First-principles data

Crystal; Symmetry; Method; Result
bismuth vanadate; Cmcm, orthorhombic; DFT-r2SCAN; "V–O nearest-neighbor distance 1.67 angstrom; Bi–O nearest-neighbor distance 2.32 angstrom"
TiRh2Au; P4/mmm, tetragonal; DFT-r2SCAN; "Rh–Au nearest-neighbor distance 2.73 angstrom; Ti–Rh nearest-neighbor distance 2.73 angstrom"
La2Ag2Al3; C2/m, monoclinic; DFT-r2SCAN; "minimum Al–Al interatomic distance 2.66 angstrom; Ag–Al nearest-neighbor distance 2.72 angstrom; La–Ag nearest-neighbor distance 3.19 angstrom"
Sc2Co4Ga3; Cmce; DFT-r2SCAN; "Co–Ga nearest-neighbor distance 2.43 angstrom; Sc–Co nearest-neighbor distance 2.69 angstrom"
Li3US4; P2/c, monoclinic; DFT-r2SCAN; "U–S nearest-neighbor distance 2.53 angstrom; Li–S nearest-neighbor distance 2.58 angstrom"
CaRuSi2; P21/m; DFT-r2SCAN; "Ru–Si nearest-neighbor distance 2.34 angstrom; Ca–Si nearest-neighbor distance 3.02 angstrom"
V2FeRu3; P4/mmm; DFT-r2SCAN; "V–Ru nearest-neighbor distance 2.53 angstrom; Fe–Ru nearest-neighbor distance 2.61 angstrom"
K2La2PaS6; C2/m; r²SCAN+rVV10; "Pa–S nearest-neighbor distance 2.73 angstrom; La–S nearest-neighbor distance 2.88 angstrom; K–S nearest-neighbor distance 3.22 angstrom"
Sc3CoNi2; Cmmm, orthorhombic; DFT-r2SCAN; "Sc–Co nearest-neighbor distance 2.72 angstrom; Sc–Ni nearest-neighbor distance 2.72 angstrom"
RhSi4As4; P1, triclinic; DFT-r2SCAN; "Rh–Si nearest-neighbor distance 2.32 angstrom; Si–As nearest-neighbor distance 2.34 angstrom"
Ni3AuSb8; R-3; DFT-r2SCAN; "Ni–Sb nearest-neighbor distance 2.57 angstrom; Au–Sb nearest-neighbor distance 2.78 angstrom"
U2O2IBr; P4mm, tetragonal; r²SCAN+rVV10; "U–O nearest-neighbor distance 2.36 angstrom; U–Br nearest-neighbor distance 3.20 angstrom; U–I nearest-neighbor distance 3.36 angstrom"
C14H13BrN2PdS; P-1, triclinic; r²SCAN+rVV10; "H–C nearest-neighbor distance 1.08 angstrom; minimum N–N interatomic distance 1.28 angstrom; N–C nearest-neighbor distance 1.37 angstrom; minimum C–C interatomic distance 1.38 angstrom; C–S nearest-neighbor distance 1.78 angstrom; N–Pd nearest-neighbor distance 1.98 angstrom"
Na3Mn2CrSe6; C2/m; DFT-r2SCAN; "Cr–Se nearest-neighbor distance 2.56 angstrom; Mn–Se nearest-neighbor distance 2.61 angstrom; Na–Se nearest-neighbor distance 2.95 angstrom"
CsCO2N5; C2/c, monoclinic; DFT-r2SCAN; "O–N nearest-neighbor distance 1.22 angstrom; minimum N–N interatomic distance 1.32 angstrom; C–N nearest-neighbor distance 1.33 angstrom; Cs–O nearest-neighbor distance 3.13 angstrom"
Ag4ZnIn; C2/m, monoclinic; DFT-r2SCAN; "Ag–Zn nearest-neighbor distance 2.66 angstrom; Ag–In nearest-neighbor distance 2.83 angstrom"